Computed values

Cu2S (space group P43212), Cr on Cu's site, in the growth that favours it most
functional: r²SCAN with HSE06 band edges
formation energy with the Fermi level at midgap: 1.90 eV

Sr4BiI5 (space group C2/m, #12), carbon substitutional on bismuth (C_Bi), in the growth regime where the defect forms most readily
functional: r²SCAN+rVV10 with HSE06 band edges
remark: further charges may be stable
formation energy with the Fermi level at midgap: 1.59 eV

Mg2Ge3O8 (space group C2/m), Li on Mg's site, in the growth that favours it most
functional: r²SCAN with HSE06 band edges
remark: further charges may be stable
formation energy with the Fermi level at midgap: 0.60 eV

CaH2P2O7 (space group C2/c), Mg on Ca's site, in the growth that favours it most
functional: r²SCAN with HSE06 band edges
formation energy with the Fermi level at midgap: 0.38 eV

Hf2RhIrAs2 (space group Pm, #6), vacancy on the hafnium sublattice (V_Hf), 1a site at x = 0, y = 0, z = 0, growth conditions giving the lowest defect formation energy
functional: r²SCAN with HSE06 band edges
formation energy with the Fermi level at midgap: 2.43 eV

CaCl2-type PtO2, nickel substitutional on platinum (Ni_Pt), host decomposition products as atomic reservoirs
functional: r²SCAN with HSE06 band edges
remark: further charges may be stable
formation energy with the Fermi level at midgap: 1.01 eV

Sr5Ga6O14 (space group P21/c, #14), dysprosium substitutional on strontium (Dy_Sr), Wyckoff position 4e (0.16, 0.09, 0.47), at the chemical potential limit most favorable to the defect
functional: r²SCAN with HSE06 band edges
formation energy with the Fermi level at midgap: -0.22 eV

CsYCdSe3 (space group Cmcm), Cd vacancy, in the growth that favours it most
functional: r²SCAN+rVV10 with HSE06 band edges
remark: further charges may be stable
formation energy with the Fermi level at midgap: 0.18 eV

Li2CN2 (space group I4/mmm, #139), vacancy on the lithium sublattice (V_Li), in the growth regime where the defect forms most readily
functional: r²SCAN with HSE06 band edges
remark: further charges may be stable
formation energy with the Fermi level at midgap: 1.57 eV

LaInS3 (space group Pnma, #62), sulfur self-interstitial (S_i), in the growth regime where the defect forms most readily
functional: r²SCAN with HSE06 band edges
formation energy with the Fermi level at midgap: 1.94 eV

La3MgAlS7 (space group P63, #173), nitrogen substitutional on sulfur (N_S), 2b site (1/3, 2/3, 0.78), under the growth conditions most favorable for the defect
functional: r²SCAN with HSE06 band edges
remark: further charges may be stable
formation energy with the Fermi level at midgap: 2.10 eV

ordered In0.875Ga0.125P (space group F-43m, #216), oxygen substitutional on phosphorus (O_P), Wyckoff position 16e (0.88, 0.88, 0.88), at the chemical potential limit most favorable to the defect
functional: r²SCAN+rVV10 with HSE06 band edges
formation energy with the Fermi level at midgap: 1.24 eV

2H-MoSeS (space group P63mc, #186), rhenium substitutional on molybdenum (Re_Mo), in the growth regime where the defect forms most readily
functional: r²SCAN+rVV10 with HSE06 band edges
formation energy with the Fermi level at midgap: 0.73 eV

Sc2S3 (space group P-1, #2), scandium self-interstitial (Sc_i), in the growth regime where the defect forms most readily
functional: r²SCAN with HSE06 band edges
remark: further charges may be stable
formation energy with the Fermi level at midgap: -1.30 eV

SrZr(PO4)2 (space group P-1, #2), chlorine substitutional on oxygen (Cl_O), Wyckoff position 2i (0.31, 0.9, 0.58), at the chemical potential limit that most favours the defect
functional: r²SCAN with HSE06 band edges
formation energy with the Fermi level at midgap: 1.74 eV

Be2Ge2As3P (space group C2, #5), antisite phosphorus on the arsenic sublattice (P_As), growth environment most conducive to this defect, lattice site 4c (0.25, 0.24, 0.22)
functional: r²SCAN with HSE06 band edges
formation energy with the Fermi level at midgap: 0.04 eV

β-SnSe (space group Cmcm, #63), vacancy on the selenium sublattice (V_Se), in the growth regime where the defect forms most readily
functional: r²SCAN+rVV10 with HSE06 band edges
remark: further charges may be stable; By its imaginary polar vibration the perfect crystal would distort at 0 K, and these numbers are for the undistorted form
formation energy with the Fermi level at midgap: 1.26 eV

KCdSb (space group P4/nmm), O on Sb's site, in the growth that favours it most
functional: r²SCAN+rVV10 with HSE06 band edges
formation energy with the Fermi level at midgap: 1.70 eV

K2ThSeS2 (space group C2/m, #12), antisite sulfur on the selenium sublattice (S_Se), in the growth regime where the defect forms most readily
functional: r²SCAN+rVV10 with HSE06 band edges
formation energy with the Fermi level at midgap: -0.04 eV

Ba3Nb2O2(PO4)4 (space group P-1), O vacancy, site 2i at 0.05 0.19 0.22, in the growth that favours it most
functional: r²SCAN with HSE06 band edges
remark: further charges may be stable
formation energy with the Fermi level at midgap: -0.34 eV

LaAgOTe (space group P4/nmm, #129), antisite lanthanum on the silver sublattice (La_Ag), in the growth regime where the defect forms most readily
functional: r²SCAN with HSE06 band edges
formation energy with the Fermi level at midgap: 3.80 eV

CuGeAsS (space group R3m, #160), hydrogen interstitial (H_i), in the growth regime where the defect forms most readily
functional: r²SCAN with HSE06 band edges
formation energy with the Fermi level at midgap: 1.54 eV

MgZnSeS (space group P3m1), S vacancy, in the growth that favours it most
functional: r²SCAN with HSE06 band edges
remark: further charges may be stable
formation energy with the Fermi level at midgap: 0.94 eV

trigonal Se (space group P3121, #152), copper interstitial (Cu_i), in the growth regime where the defect forms most readily
functional: r²SCAN+rVV10 with HSE06 band edges
formation energy with the Fermi level at midgap: 1.36 eV

Mg2CdS3 (space group Fdd2), interstitial S, in the growth that favours it most
functional: r²SCAN with HSE06 band edges
formation energy with the Fermi level at midgap: 1.41 eV

BaZnO2 (space group P3121, #152), nitrogen substitutional on oxygen (N_O), in the growth regime where the defect forms most readily
functional: r²SCAN with HSE06 band edges
formation energy with the Fermi level at midgap: 2.54 eV

Al3BC3 (space group P63cm, #185), vacancy on the carbon sublattice (V_C), growth environment most conducive to this defect, lattice site 6c (0.33, 0, 0.02)
functional: r²SCAN with HSE06 band edges
remark: further charges may be stable
formation energy with the Fermi level at midgap: 2.96 eV

SrAg2SiS4 (space group I222, #23), aluminum substitutional on silicon (Al_Si), in the growth regime where the defect forms most readily
functional: r²SCAN with HSE06 band edges
formation energy with the Fermi level at midgap: -0.78 eV

CdInSbTe (space group R3m), Cd vacancy, in the growth that favours it most
functional: r²SCAN+rVV10 with HSE06 band edges
remark: further charges may be stable
formation energy with the Fermi level at midgap: 1.30 eV

HgZn3Se4 (space group Pmn21), interstitial Se, in the growth that favours it most
functional: r²SCAN+rVV10 with HSE06 band edges
formation energy with the Fermi level at midgap: 1.69 eV

3R-MoS2, molybdenum self-interstitial (Mo_i), in the growth regime where the defect forms most readily
functional: r²SCAN+rVV10 with HSE06 band edges
remark: further charges may be stable
formation energy with the Fermi level at midgap: 2.90 eV

BaMoO4 (space group P21/m, #11), cobalt substitutional on molybdenum (Co_Mo), in the growth regime where the defect forms most readily
functional: r²SCAN with HSE06 band edges
formation energy with the Fermi level at midgap: 2.90 eV